Calculations on the yttrium copper manganese germanide Y$_{2}$CuMn$_{3}$Ge$_{4}$ (space group #25) with PBE yield a unit cell volume of 171.1 Å³ and a number of formula units Z of 1.
With PET-OMAD-S (machine-learned potential), we obtain for GaB2As3 (space group P3m1) a volume of the unit cell of 98.13 Å³, a number of atoms in the cell of 6 and a volume per atom of 16.36 Å³.